DFT results

1T-platinum disulfide (+0.75% shear strain between [1-100] and [0001]) was studied in rev-vdW-DF2, where its E_strain equals 0.115 meV/atom and its shear component of the stress tensor equals 0.269 GPa. Within vdW-DF, tetragonal CS₂ (carbon disulfide) (space group P4₂/mnm, #136) (+2.25% biaxial strain in the (001) plane) is found to have an E_strain of 0.707 meV/atom and a mean biaxial stress (tension positive) of 0.165 GPa. trigonal TiPtS₂Se₂ (space group P-3m1, #164) (-1.5% biaxial strain in the (11-20) plane) was studied in optB88-vdW, where its E_strain equals 2.688 meV/atom and its mean biaxial stress (tension positive) equals -1.395 GPa. Within PBEsol, rhombohedral ordered Hg₀.₂Zn₀.₈S₀.₂Te₀.₈ (space group R3m, #160) (-0.5% uniaxial strain along [1-100]) is found to have an E_strain of 0.093 meV/atom and an axial stress under uniaxial loading (tensile positive) of -0.243 GPa. orthorhombic AlNbO₄ (aluminum niobate) (space group P2₁2₁2, #18) (-0.5% biaxial strain in the (100) plane) was studied in optPBE-vdW, where its E_strain equals 0.633 meV/atom and its mean biaxial stress (tension positive) equals -1.687 GPa. Within PET-OMat-S (machine-learned potential), trigonal SrCa₂As₂ (space group P-3m1, #164) (+2.4% biaxial strain in the (0001) plane) is found to have an E_strain of 7.058 meV/atom and a mean biaxial stress (tension positive) of 1.455 GPa. tetragonal Ba₃Sc₂Cu₂O₅S₂ (space group I4/mmm, #139) (-1% biaxial strain in the (110) plane) was studied in MACE-MPA-0 (machine-learned potential), where its E_strain equals 1.704 meV/atom and its mean biaxial stress (tension positive) equals -1.617 GPa. Within PET-OMat-S (machine-learned potential), La3YBi4 (space group Cmmm) (+4.5% shear strain between [100] and [001]) is found to have an E_strain of 10.93 meV/atom and a shear component of the stress tensor of 2.195 GPa. trigonal YGeTaO₆ (space group P312, #149) (-3% biaxial strain in the (0001) plane) was studied in SevenNet-l3i5 (machine-learned potential), where its E_strain equals 22.60 meV/atom and its mean biaxial stress (tension positive) equals -9.726 GPa. Within PBEsol, chalcopyrite cadmium germanium phosphide (+1% biaxial strain in the (001) plane) is found to have an E_strain of 1.311 meV/atom and a mean biaxial stress (tension positive) of 0.938 GPa. Within rVV10+SOC, trigonal Zr₃S₂Se₄ (space group P-3m1, #164) (-2% biaxial strain in the (0001) plane) is found to have an E_strain of 8.291 meV/atom and a mean biaxial stress (tension positive) of -2.659 GPa. Within r2SCAN+D3(BJ), ZrTiSe4 (space group P2/m) (+1.5% biaxial strain in the (100) plane) is found to have an E_strain of 4.479 meV/atom and a mean biaxial stress (tension positive) of 2.008 GPa. rhombohedral ordered Mg₀.₂Cd₀.₄Hg₀.₄Te (space group R3m, #160) (+2% biaxial strain in the (0001) plane) was studied in PBEsol, where its E_strain equals 5.918 meV/atom and its mean biaxial stress (tension positive) equals 1.355 GPa. monoclinic CsKAgSb (space group P2₁/m, #11) (-2.4% biaxial strain in the (001) plane) was studied in r2SCAN+D3(BJ)+SOC, where its E_strain equals 2.624 meV/atom and its mean biaxial stress (tension positive) equals -0.468 GPa. Within LDA, BeO (space group P42/mnm) (+4.5% uniaxial strain along [100]) is found to have an E_strain of 11.91 meV/atom and an axial stress under uniaxial loading (tensile positive) of 12.72 GPa. Within r2SCAN, InAl4AsSb4 (space group R3m) (+1.5% uniaxial strain along [11-20], other dimensions held) is found to have an E_strain of 2.023 meV/atom and an axial stress under uniaxial loading (tensile positive) of 1.460 GPa. Within MACE-MPA-0 (machine-learned potential), orthorhombic Zr₂TiPt₄Si₄ (space group Immm, #71) (-2.4% uniaxial strain along [010]) is found to have an E_strain of 6.651 meV/atom and an axial stress under uniaxial loading (tensile positive) of -5.570 GPa. spinel ZnGa2O4 (space group Fd-3m) (+0.5% biaxial strain in the (001) plane) was studied in GFN1-xTB (tight binding), where its E_strain equals 0.181 meV/atom and its mean biaxial stress (tension positive) equals 0.492 GPa. rutile (titanium dioxide) (+3.6% shear strain between [110] and [001]) was studied in PBEsol, where its E_strain equals 5.021 meV/atom and its shear component of the stress tensor equals 4.321 GPa. rhombohedral LaAlO3 (space group R-3c) (+2.4% biaxial strain in the (10-10) plane) was studied in PET-MAD-S 1.6 (machine-learned potential), where its E_strain equals 14.00 meV/atom and its mean biaxial stress (tension positive) equals 8.466 GPa. Within bond-order (force field), hexagonal cadmium selenide (-2.25% uniaxial strain along [11-20]) is found to have an E_strain of 2.874 meV/atom and an axial stress under uniaxial loading (tensile positive) of -1.504 GPa. beta-silicon nitride (+3.38% shear strain between [0001] and [1-100]) was studied in MACE-MPA-0 (machine-learned potential), where its E_strain equals 4.152 meV/atom and its shear component of the stress tensor equals 3.706 GPa. Within PET-OMat-S (machine-learned potential), trigonal ordered Sc₀.₂₅In₀.₂₅Al₀.₅N (space group P3m1, #156) (-1% uniaxial strain along [0001]) is found to have an E_strain of 0.919 meV/atom and an axial stress under uniaxial loading (tensile positive) of -2.155 GPa. Hf2InP (space group P63/mmc) (+1.5% biaxial strain in the (0001) plane) was studied in PET-OMAD-S (machine-learned potential), where its E_strain equals 4.010 meV/atom and its mean biaxial stress (tension positive) equals 2.031 GPa.